Calculated properties

We ran GGA-PBEsol on tetragonal Mo7Nb in I4/mmm and found that its volume of the conventional unit cell (Z = 2) is 249.2 Å³.
When hexagonal Co5In in P-62m is calculated with SevenNet-0 (machine-learned potential), the volume of the conventional unit cell (Z = 1) is 75.19 Å³.
We ran r2SCAN0 on Rb2HfO3 in P21 and found that its volume of the conventional unit cell (48 atoms) is 1033 Å³.
We ran r²SCAN on monoclinic Al5Cu4Ni in C2/m and found that its volume of the conventional unit cell (20 atoms) is 267.8 Å³.
When chalcopyrite lithium indium diselenide is calculated with GGA-PBEsol, the volume of the conventional unit cell (Z = 4) is 419.3 Å³.
When trigonal CGe4Sn in P3m1 is calculated with HSE, the volume of the conventional unit cell is 126.1 Å³ and the number of formula units Z is 1.
When orthorhombic FeNi2Pt in Pmmm is calculated with PET-OMat-S (machine-learned potential), the volume of the conventional unit cell is 49.59 Å³ and the number of formula units Z is 1.
When tetragonal Cu2Nb in I4/mmm is calculated with PET-OMat-S (machine-learned potential), the volume of the conventional unit cell is 84.16 Å³ and the number of atoms in the cell is 6.
We ran GGA-PBEsol on hexagonal CFKO3Sr in P-6m2 and found that its volume of the conventional unit cell is 110.5 Å³ and its number of formula units Z is 1.
We ran r²SCAN on SmPdSi in Pnma and found that its volume of the conventional unit cell (12 atoms) is 235.2 Å³.
We ran GGA-PBEsol on orthorhombic MgSc2SiSn in Pmc2_1 and found that its volume of the conventional unit cell is 203.7 Å³ and its number of atoms in the cell is 10.
We ran r²SCAN on Co3Pt in Pmmn and found that its volume of the conventional unit cell (Z = 2) is 95.92 Å³ and its volume per atom is 11.99 Å³.
When Mo4SSe7 in Cm is calculated with GFN1-xTB (tight binding) (remark: doubtful: it relaxed to a cell whose proportions differ from the given one's by over 8%), the volume of the conventional unit cell is 479.0 Å³ and the number of formula units Z is 2.
We ran r²SCAN on orthorhombic O4PtSe in Cmcm and found that its volume of the conventional unit cell (Z = 4) is 287.6 Å³.
When orthorhombic Nb2SbTi3 in Amm2 is calculated with r²SCAN, the volume of the conventional unit cell is 219.5 Å³ and the number of atoms in the cell is 12.
When monoclinic CaO4Sr in P2/c is calculated with HSE, the volume of the conventional unit cell (12 atoms) is 167.0 Å³.
When trigonal Al2C2Cr3W in P3m1 is calculated with PET-OMat-S (machine-learned potential), the volume of the conventional unit cell (8 atoms) is 94.37 Å³.
We ran GGA-PBEsol on tetragonal BiNb2V in P4/mmm and found that its volume of the conventional unit cell (4 atoms) is 72.72 Å³ and its volume per atom is 18.18 Å³.
We ran r²SCAN on Mg2UN3 in C2/m and found that its volume of the conventional unit cell (Z = 4) is 294.5 Å³ and its volume per atom is 12.27 Å³.
When hexagonal Pd2Te in P6_3/mmc is calculated with r²SCAN, the volume of the conventional unit cell is 117.0 Å³, the number of formula units Z is 2 and the volume per atom is 19.51 Å³.
When hexagonal NiSn3 in P6_3/m is calculated with r²SCAN, the volume of the conventional unit cell is 174.3 Å³, the number of formula units Z is 2 and the volume per atom is 21.78 Å³.
When rhombohedral InN4Sc3 in R-3m is calculated with WC, the volume of the conventional unit cell (hexagonal axes) is 279.2 Å³ and the number of formula units Z is 3.
When rock-salt niobium carbide in Fm-3m is calculated with GGA-PBE, the volume of the conventional unit cell (Z = 4) is 90.07 Å³ and the volume per atom is 11.26 Å³.
When monoclinic C2Hf5N4Zr in C2/m is calculated with GGA-PBE, the volume of the conventional unit cell (24 atoms) is 289.2 Å³.